crystal; symmetry; system; theory; remark; result
melt-quenched amorphous HfO2; -; substitutional gold on the hafnium site (Au_Hf), mean of the individual site values; DFT (r2SCAN); "the same calculation in HSE06 failed its lab check; a learned potential made the glass"; "ε(-/0) − Ev 0.33 eV; ε(2-/-) − Ev 2.20 eV; ε(3-/2-) − Ev 1.89 eV; ε(3-/-) − Ev 2.04 eV"
LiIrTe2; P-3m1; -; DFT (PBEsol); -; lowest zone-centre optic mode frequency (negative when imaginary) 148.3 cm-1
Mg2Ag2AsP; P4/nmm; 4/4 superlattice; r2SCAN+D3(BJ); -; enthalpy of formation -0.35 eV/atom
Ba4Zr3TiO12; I4mm; -; DFT (r2SCAN); -; "temperature coefficient of the conduction band edge at 300 K (fixed lattice) 0.07 meV/K; conduction band edge shift due to zero-point motion in a fixed cell -165 meV; phonon-induced CBM shift at T = 300 K in a fixed cell -125 meV"